First-principles data

Compound  Symmetry  Theory  Remark  Pugh's ratio B/G  Longitudinal wave velocity [km/s]  S-wave velocity VS [km/s]  Mean sound velocity vm [km/s]  θD [K]  Lower limit of lattice thermal conductivity [W/(m·K)]
La2CoRuSi2  P-4m2  DFT-r2SCAN  metallic, and in good metals electrons carry most of the heat  1.48  4.22  2.52  2.79  302  0.68
monoclinic Y₅Zn  C2/m, No. 12  DFT-r2SCAN  metallic, and in good metals electrons carry most of the heat  1.54  4.12  2.43  2.69  258  0.52
triclinic C₁₄H₁₃NO₆Zn  P1̄, No. 2  r2SCAN+rVV10  -  2.53  4.78  2.43  2.73  386  1.2
orthorhombic LiYbSb  Pnma, No. 62  DFT-r2SCAN  -  1.26  3.42  2.12  2.34  242  0.52
tetragonal Sr₂RuN₂  I4/mmm, No. 139  DFT-r2SCAN  metallic, and in good metals electrons carry most of the heat  1.88  4.88  2.72  3.03  337  0.80
cubic Cr₂Pt₆B  Fm3̄m, No. 225  DFT-r2SCAN  metallic, and in good metals electrons carry most of the heat  4.31  4.21  1.77  2.00  245  0.73
fluorite NpO₂  -  DFT-r2SCAN  -  3.06  5.23  2.50  2.81  352  1.0
monoclinic V₂Cr₆Mn  C2/m, No. 12  DFT-r2SCAN  metallic, and in good metals electrons carry most of the heat  1.15  6.04  3.83  4.21  533  1.4
orthorhombic Ba₃Al₂SnGe  Imm2, No. 44  DFT-r2SCAN  metallic, and in good metals electrons carry most of the heat  1.55  3.75  2.21  2.45  225  0.43
Mn5FeCo4  P4/mmm  DFT-r2SCAN  metallic, and in good metals electrons carry most of the heat  1.75  6.15  3.50  3.89  508  1.4
α-KAl(NH₂)₄  -  DFT-r2SCAN  -  1.92  4.29  2.38  2.65  365  1.1
tetragonal FeCo₃  I4/mmm, No. 139  DFT-r2SCAN  metallic, and in good metals electrons carry most of the heat  3.17  5.74  2.71  3.05  407  1.3
Ca3Ga2Ge2  C2/m  DFT-r2SCAN  metallic, and in good metals electrons carry most of the heat  1.39  4.94  3.00  3.31  341  0.73
tetragonal La₂MgAg₄In₃  P4̄m2, No. 115  DFT-r2SCAN  metallic, and in good metals electrons carry most of the heat  4.79  3.40  1.38  1.56  160  0.41
orthorhombic YBi₃V₄O₁₆  C222, No. 21  DFT-r2SCAN  -  3.10  5.62  2.67  3.00  370  1.0
tetragonal Cs₃CdCl₅  I4/mcm, No. 140  r2SCAN+rVV10  -  1.84  2.71  1.52  1.69  155  0.30
orthorhombic V₂MoAl  Ama2, No. 40  DFT-r2SCAN  metallic, and in good metals electrons carry most of the heat  2.53  6.60  3.36  3.77  463  1.3
orthorhombic ZrAu₂Zn₂  Cmcm, No. 63  DFT-r2SCAN  metallic, and in good metals electrons carry most of the heat  4.53  3.79  1.57  1.77  205  0.58
NaLiB2N2H10  P-1  DFT-r2SCAN  -  2.60  4.77  2.41  2.70  390  1.3
hexagonal Sc₆CoP₂  P6̄2m, No. 189  DFT-r2SCAN  metallic, and in good metals electrons carry most of the heat  1.78  6.44  3.65  4.06  454  1.1
Bi8Se7  P-3m1  r2SCAN+rVV10  metallic, and in good metals electrons carry most of the heat  1.94  2.76  1.53  1.70  162  0.33
orthorhombic Ru₅PdGa₆  Immm, No. 71  DFT-r2SCAN  metallic, and in good metals electrons carry most of the heat  2.12  5.79  3.12  3.48  434  1.2
rhombohedral Y₂PtAl₆Ge₄  R3̄m, No. 166  DFT-r2SCAN  metallic, and in good metals electrons carry most of the heat  1.65  5.51  3.19  3.54  388  0.90
HfZrCoIr  F-43m  DFT-r2SCAN  metallic, and in good metals electrons carry most of the heat  2.40  4.67  2.42  2.70  313  0.80